Simulation summary

* La9In3C2 (space group P-3m1): r²SCAN energy above the ground-state hull 0.0 meV/atom, cohesive energy (E<sub>coh</sub>) 4.61 eV per atom, DOS at the Fermi level 0.53 per eV per atom, bare electronic specific heat coefficient γ 17.5 mJ/(mol K²), calculated density 6.38 g/cm³
* CoHfSnO<sub>6</sub> (space group P321): PET-OMat, harmonic, on a structure that the potential relaxed and DFT didn't ω<sub>upper</sub>/ω<sub>lower</sub> of the lowest phonon gap (MLIP, 1 if none) 1.02, E<sub>ZP</sub> (ML potential) 68.0 meV/atom, vibrational contribution to the entropy at T = 298 K (ML potential) 165.6 J/(mol K)
* Ba3MgGeN4 (space group Pnna): r²SCAN vibrational entropy at 50 K 30.6 J/(mol K), vibrational entropy at 100 K 83.7 J/(mol K), vibrational entropy at 200 K 174.6 J/(mol K), vibrational entropy at 298 K 243.9 J/(mol K), vibrational entropy at 600 K 385.2 J/(mol K), vibrational entropy at 1000 K 496.8 J/(mol K)
* Dy<sub>3</sub>Ni<sub>6</sub>Si<sub>2</sub> (space group Im-3m): r²SCAN energy above the ground-state hull 0.0 meV/atom, DOS at the Fermi level 0.26 per eV per atom, bare electronic specific heat coefficient γ 6.7 mJ/(mol K²), calculated density 9.04 g/cm³
* Rh<sub>6</sub>SnSb (space group Fm-3m): r²SCAN energy above the ground-state hull 33 meV/atom, cohesive energy (E<sub>coh</sub>) 5.06 eV per atom, DOS at the Fermi level 0.81 per eV per atom, bare electronic specific heat coefficient γ 15.20 mJ/(mol K²), calculated density 11.78 g/cm³, energy of formation including the spin-orbit interaction -0.246 eV per atom
* Cr<sub>4</sub>RuRh (space group F-43m): r²SCAN energy above the ground-state hull 224 meV/atom, cohesive energy (E<sub>coh</sub>) 4.11 eV per atom, DOS at the Fermi level 0.72 per eV per atom, bare electronic specific heat coefficient γ 10.14 mJ/(mol K²), calculated density 9.40 g/cm³
* La<sub>2</sub>Zn<sub>2</sub>Ge (space group C2/m): r²SCAN energy above the ground-state hull 115 meV/atom, cohesive energy (E<sub>coh</sub>) 3.48 eV per atom, DOS at the Fermi level 0.28 per eV per atom, bare electronic specific heat coefficient γ 3.30 mJ/(mol K²), calculated density 6.72 g/cm³
* Li<sub>2</sub>PdIn (space group F-43m): PBEsol lowest Γ-point phonon frequency excluding acoustic modes (imaginary reported as negative) 144.3 1/cm, coefficient of linear expansion at 300 K averaged over the three principal axes 17.56 ×10⁻⁶ K⁻¹, overall Grueneisen parameter (T = 300 K) 1.498, C<sub>p</sub> at 300 K 92.80 J/(mol K), standard entropy at 298.15 K 124.48 J/(mol K)
* CaMgPd2Si2 (space group P-3m1): r²SCAN energy above the ground-state hull 44 meV/atom, cohesive energy (E<sub>coh</sub>) 4.24 eV per atom, DOS at the Fermi level 0.41 per eV per atom, bare electronic specific heat coefficient γ 5.76 mJ/(mol K²), calculated density 5.07 g/cm³
* Cu<sub>2</sub>GaAlS<sub>4</sub> (space group I-4): r²SCAN vibrational entropy at 50 K 22.4 J/(mol K), vibrational entropy at 100 K 69.6 J/(mol K), vibrational entropy at 200 K 156.8 J/(mol K), vibrational entropy at 298 K 223.2 J/(mol K), vibrational entropy at 600 K 352.8 J/(mol K), vibrational entropy at 1000 K 452.8 J/(mol K)
* Sc<sub>2</sub>RuRh (space group Fm-3m): r²SCAN energy above the ground-state hull 0.0 meV/atom, cohesive energy (E<sub>coh</sub>) 5.80 eV per atom, DOS at the Fermi level 0.47 per eV per atom, bare electronic specific heat coefficient γ 4.40 mJ/(mol K²), calculated density 7.46 g/cm³
* HfTaCAs (space group P-3m1): r²SCAN energy above the ground-state hull 0.0 meV/atom, cohesive energy (E<sub>coh</sub>) 7.12 eV per atom, DOS at the Fermi level 0.15 per eV per atom, bare electronic specific heat coefficient γ 1.36 mJ/(mol K²), calculated density 12.43 g/cm³, energy of formation including the spin-orbit interaction -0.923 eV per atom